DFT results

r2SCAN+rVV10 gives Ni(O2)2(SO4)2 in P-1 a cell volume (15 atoms) of 194.6 Å³.